Simulation summary

r²SCAN predicts that wolframite-type NiMoO4 [P2/c] has a crystallographic density D_x of 5.77 g cm⁻³, a ΔE vs. competing phases of -69 meV per atom and a cohesive energy per atom of 5.45 eV/atom.

r2SCAN+U predicts that Pr2NiO3F2 [Cccm] has a crystallographic density D_x of 6.81 g cm⁻³ and a ΔE vs. competing phases of 111 meV per atom.

LDA gives TaSeS [R3m, no. 160] a crystallographic density D_x of 8.34 g cm⁻³ and a DOS(E_F) of 0.85 per eV per atom.

r2SCAN+rVV10 gives CuGa2Te3I [Cm, no. 8] a crystallographic density D_x of 5.59 g cm⁻³, a ΔE vs. competing phases of 23 meV per atom and a cohesive energy per atom of 3.11 eV/atom.